## terbium ruthenium aluminum boride (TbRu₂Al₂B) [P4/mmm]
r2SCAN meta-GGA results
unit cell volume: 94.80 Å³
number of formula units Z: 1
volume per atom: 15.80 Å³

## 1T-NbSe2 [P-3m1]
BEEF-vdW results
unit cell volume (Z = 1): 69.56 Å³

## RuNiGeSi [Pm]
DFT (PBE) results
unit cell volume (8 atoms): 110.8 Å³

## high-pressure clinoenstatite (MgSiO3) [C2/c]
r²SCAN0 results
unit cell volume: 396.8 Å³
number of atoms in the cell: 40

## Nb-Ta compound NbTa [Pm-3m]
DFT-LDA results
unit cell volume: 34.51 Å³
number of formula units Z: 1

## BiF3 [Pm-3m]
r2SCAN meta-GGA results
unit cell volume: 92.93 Å³
number of formula units Z: 1

## K2NiF4-type Ca2SiO4 [I4/mmm]
MACE-MPA-0 (machine-learned potential) results
unit cell volume: 152.9 Å³
number of formula units Z: 2

## NbW2S3Te2Se [Cm]
r²SCAN+D3(BJ) results
unit cell volume (18 atoms): 386.8 Å³
volume per atom: 21.49 Å³

## In4Ga2AsP5 [Cm]
DFT-LDA results
unit cell volume (Z = 2): 563.6 Å³

## zirconium palladium phosphide (ZrPdP) [Pnma]
r2SCAN meta-GGA results
unit cell volume: 191.0 Å³
number of atoms in the cell: 12
volume per atom: 15.92 Å³

## SrLa₇Cu₄Sn₄O₂₄ [Pm]
r2SCAN meta-GGA results
unit cell volume: 515.2 Å³
number of atoms in the cell: 40

## potassium thallium aluminum fluoride (KTl₂AlF₆) [Fm-3m]
DFT (PBEsol) results
unit cell volume: 644.1 Å³
number of formula units Z: 4

## orthorhombic chromium monoboride
DFT (PBEsol) results
unit cell volume (Z = 4): 65.04 Å³

## magnesium lithium fluoride (MgLiF₃) [Pm-3m]
r2SCAN meta-GGA results
unit cell volume (5 atoms): 56.78 Å³

## V-Ni compound V₆Ni₇ [R-3m]
r2SCAN meta-GGA results
unit cell volume (hexagonal axes): 460.2 Å³
number of atoms in the cell: 39
volume per atom: 11.80 Å³

## ScPSe₂S₂ [P-1]
r²SCAN+rVV10 results
unit cell volume (12 atoms): 279.2 Å³
volume per atom: 23.27 Å³

## Zr₂Cu₂GeSiSb₂ [P-4m2]
r²SCAN+D3(BJ) results
unit cell volume: 145.4 Å³
number of formula units Z: 1

## AlCu2InO4 [P-3m1]
DFT (PBEsol) results
unit cell volume: 95.83 Å³
number of formula units Z: 1

## Th-In compound ThIn [Pm-3m]
r2SCAN meta-GGA results
unit cell volume (Z = 1): 58.76 Å³

## KFeF₃ (potassium iron trifluoride) [I4/mcm]
DFT (PBEsol) results
unit cell volume (Z = 4): 272.5 Å³

## SnS₂ (tin(IV) sulfide) [P6₃/mmc]
PBE+D3(BJ) results
unit cell volume (6 atoms): 132.5 Å³
volume per atom: 22.08 Å³

## CsLiTeSe [P3m1]
r2SCAN meta-GGA results
unit cell volume: 147.3 Å³
number of formula units Z: 1

## Ca3VSe4 [Pm-3m]
RPBE+U results
unit cell volume (Z = 1): 208.5 Å³
volume per atom: 26.06 Å³

## B₂Al₂NAs₂P [P1]
DFT (PBEsol) results
unit cell volume: 112.8 Å³
number of atoms in the cell: 8

## ScNbO4 [C2/m]
r2SCAN meta-GGA results
unit cell volume (Z = 4): 328.8 Å³
volume per atom: 13.70 Å³

## BaSrMg4P4 [P-3m1]
PET-MAD-S 1.6 (machine-learned potential) results
unit cell volume (10 atoms): 241.6 Å³

## Pd-Ni-Sn compound Pd₆NiSn [P4/mmm]
DFT (PBEsol) results
unit cell volume: 117.1 Å³
number of atoms in the cell: 8

## cesium copper carbide (CsCuC₂) [P4/mmm]
r2SCAN meta-GGA results
unit cell volume (4 atoms): 112.9 Å³

## In₃SiN [Cmcm]
DFT (PBEsol) results
unit cell volume (Z = 4): 375.0 Å³
volume per atom: 18.75 Å³

## lutetium palladium silicide (Lu₂PdSi₃) [Pmma]
r2SCAN meta-GGA results
unit cell volume: 220.1 Å³
number of atoms in the cell: 12
volume per atom: 18.34 Å³

## barium chromium ruthenium oxide (Ba₂CrRuO₆) [R3m]
r2SCAN meta-GGA results
unit cell volume (hexagonal axes): 793.2 Å³
number of atoms in the cell: 60

## Nb-Pd-Zn compound NbPd₂Zn₃ [P4mm]
r2SCAN meta-GGA results
unit cell volume: 88.14 Å³
number of atoms in the cell: 6
volume per atom: 14.69 Å³